DFT-r2SCAN predicts that the V-Ru compound VRu$_3$ in P2$_1$/m, monoclinic has a unit cell volume of 108.2 Å³ and a number of atoms in the cell of 8.

GFN1-xTB (tight binding) predicts that Ga5AlP6 in Pm has a cell volume of 267.7 Å³ and a number of formula units Z of 1.

DFT-PBEsol gives the Cr-Ir compound CrIr$_5$ in P4/mmm, tetragonal a unit cell volume of 81.64 Å³ and a number of formula units Z of 1.

r2SCAN+rVV10 gives rubidium bismuth bromide (Rb$_3$BiBr$_6$) in P2$_1$/c, monoclinic a unit cell volume (20 atoms) of 769.8 Å³.

rev-vdW-DF2 predicts that NbMoWReS8 in Pmm2 has a unit-cell volume (12 atoms) of 214.3 Å³.

DFT-r2SCAN gives cobalt nickel platinum silicide (CoNi$_2$PtSi$_8$) in P4/mmm, tetragonal a conventional cell volume (12 atoms) of 162.4 Å³.

DFT-PBEsol predicts that hafnium zirconium titanium nitride (HfZrTiN$_3$) in Imm2, orthorhombic has a volume of the unit cell (Z = 2) of 130.9 Å³.

DFT-PBEsol predicts that cadmium mercury zinc sulfide (CdHgZnS$_3$) in P3m1, trigonal has a cell volume V (6 atoms) of 138.3 Å³.

DFT-r2SCAN predicts that titanium palladium nickel silicide (TiPdNiSi) in F$\bar{4}$3m, cubic has a cell volume V of 212.4 Å³ and a number of formula units Z of 4.

SevenNet-l3i5 (machine-learned potential) gives potassium lithium telluride (KLiTe) in P4/nmm, tetragonal a cell volume of 182.5 Å³, a number of atoms in the cell of 6 and a volume per atom of 30.42 Å³.

vdW-DF3-opt2 predicts that BiSe$_2$ (bismuth diselenide) in C2/m, monoclinic has a unit-cell volume of 659.8 Å³ and a number of atoms in the cell of 24.

r2SCAN+U predicts that CsCe3Br10 in Fm-3m has a conventional cell volume of 3688 Å³ and a number of atoms in the cell of 112.

DFT-r2SCAN predicts that Sr8Mg in I4/mmm has a conventional cell volume of 931.9 Å³, a number of formula units Z of 2 and a volume per atom of 51.77 Å³.

DFT-PBEsol gives rock-salt tin monosulfide in Fm$\bar{3}$m, cubic a cell volume of 188.9 Å³, a number of formula units Z of 4 and a volume per atom of 23.61 Å³.

r2SCAN+SOC gives the Ba-Mg-Au-Ag compound BaMg$_2$AuAg in Fmm2, orthorhombic a unit cell volume of 514.6 Å³ and a number of atoms in the cell of 20.

DFT-HSE06 gives the Gd-Sn compound Gd$_3$Sn$_7$ in Cmmm, orthorhombic a volume of the unit cell of 525.2 Å³, a number of formula units Z of 2 and a volume per atom of 26.26 Å³.